We ran HSE06 on triclinic KAlH$_4$P$_4$O$_{14}$ (P$\bar{1}$) and found that its theoretical band gap is 7.82 eV.

When tetragonal CuPN$_2$ (I$\bar{4}$2d) is calculated with r2SCANh, the theoretical band gap is 3.00 eV.

We ran rev-vdW-DF2 on tetragonal LaRh$_2$B$_2$O (I4/mmm) and found that its theoretical band gap is 0.00 eV.

When orthorhombic Cu$_3$Mg$_4$Hg$_4$Ga$_3$Te$_{14}$ (C222) is calculated with r²SCAN, the theoretical band gap is 0.62 eV.

We ran HSE06 on tetragonal CsLiI$_2$ (P4/nmm) (+1.5% uniaxial strain along [001]) and found that its theoretical band gap is 4.61 eV.

We ran r2SCAN+rVV10 on Tl3DyTm2Se6 (C2/m) (remark: 4f levels left out) and found that its theoretical band gap is 1.38 eV.

When hexagonal GdCuGe (P6$_3$/mmc) is calculated with HSE06, the theoretical band gap is 0.00 eV.

We ran HSE12s on monoclinic Ir$_2$NiCu$_2$Al$_5$ (Cm) (+3% biaxial strain in the (010) plane, other dimensions held) and found that its theoretical band gap is 0.00 eV.

When tetragonal Si$_{39}$C$_{41}$ (I$\bar{4}$) is calculated with HSE06, the theoretical band gap is 2.22 eV.

We ran HSE06 on orthorhombic PuAmO$_3$ (Pnma) (remark: HSE06 closes the semilocal gap, though in our runs on magnetic salts it nearly always widened so narrow a gap, so its electrons may have settled in another state) and found that its theoretical band gap is 0.00 eV.

When tetragonal MoPd$_4$ (I4/m) (+3% biaxial strain in the (001) plane, other dimensions held) is calculated with HSE06, the theoretical band gap is 0.00 eV.

We ran LDA on HfTiN2S (I4mm) and found that its theoretical band gap is 0.53 eV.

We ran mTASK on tetragonal FeNi$_2$Ga (P4/mmm) (at 2.5 GPa) and found that its theoretical band gap is 0.00 eV.

When Zr4TcZn3 (#123) is calculated with r²SCAN, the theoretical band gap is 0.00 eV.

When hexagonal YCu$_2$Al (P6$_3$/mmc) is calculated with r²SCAN, the theoretical band gap is 0.00 eV.

When the (0001) hexagonal CmCl$_3$ surface (P6$_3$/m) (4.1 Å film) is calculated with GGA-PBEsol, the theoretical band gap is 2.72 eV.

When K5AgO2Se (P4/mmm) is calculated with AM05, the theoretical band gap is 1.66 eV.

When orthorhombic Hf$_2$TaNbO$_8$ (Cmm2) is calculated with PBEsol+DMFT, the theoretical band gap is 0.00 eV.

We ran B3PW91 on CsBe4As3 (P4/mmm) (+3% uniaxial strain along [001], other dimensions held) and found that its theoretical band gap is 1.54 eV.

When monoclinic RuBrCl$_3$ (C2/m) is calculated with r2SCAN+rVV10, the theoretical band gap is 0.77 eV.

We ran GGA-PBEsol on tetragonal Y$_3$Ru$_2$Cd (P4/mmm) and found that its theoretical band gap is 0.00 eV.

We ran CAM-B3LYP on trigonal Sr$_3$Ti$_2$PbO$_9$ (P$\bar{3}$m1) and found that its theoretical band gap is 6.99 eV.

We ran HSE06 on cubic InPuF$_6$ (Fm$\bar{3}$m) and found that its theoretical band gap is 3.46 eV.

We ran HSE06 on triclinic PbRuF$_7$ (P$\bar{1}$) and found that its theoretical band gap is 3.03 eV.